Calculated properties

When NaLiSe (P4/nmm) is calculated with r2SCAN, the electron effective mass is 0.27 electron masses.

We ran HSE06 on ZrVC (Cmmm) (remark: doubtful: it includes the strain energy of another functional's geometry) and found that its formation energy is -0.61 eV per atom.

When a (101) slab of Mn6Ga2C (P4/mmm) (terminated by half a layer of Mn, with MnGa beneath) is calculated with r2SCAN, the work function is 3.88 eV.

We ran r2SCAN+rVV10 with HSE06 band edges on an interstitial As atom in tungstenite (WS2) (P63/mmc) (at the chemical potential limit most favorable to the defect) and found that its formation energy with Fermi level at valence band top (charge -3) is 9.62 eV.